Formula, Symmetry, Case, Functional, Result
CoPt3O6, Cmmm, -, r2SCAN, total magnetic moment per atom 0.00 μ_B/atom
BiGaTeO6, P312, "(11-20) surface, ending in 2 O over O", r2SCAN, surface energy σ 1.17 J m⁻²
Sr6N2Te3, R-3c, -, r2SCAN+rVV10, B/G 1.50; speed of longitudinal sound waves 4.10 km/s; shear-wave speed c_s 2.43 km/s; average speed of sound 2.70 km/s; Debye temperature (Θ_D) 261 K; minimal lattice thermal conductivity (k_min) 0.53 W/mK
GaCrWO6, P4_2nm, -, r2SCAN+U, T_N 5.6 K; mean-field ordering temperature 8.2 K; paramagnetic Curie–Weiss temperature -16 K; bandwidth of spin-wave excitations 1.6 meV; max. magnon speed 0.76 km/s
NiMoO3, Pm, -, r2SCAN+U, volume per atom 10.7 Å³ per atom
SrMgAg2, Pnma, -, r2SCAN, shear modulus G 15 GPa; elastic modulus (E) 39 GPa
V3WSi2C2, P3m1, -, HSE06, DOS near E_F (about ±0.2 eV) 0.401 states/eV per atom
FrCsPb2F6, Fm-3m, under biaxial strain of -2.4% in the (111) plane, B3LYP, softest optical mode frequency at q = 0 (negative if unstable) -61.47 cm^-1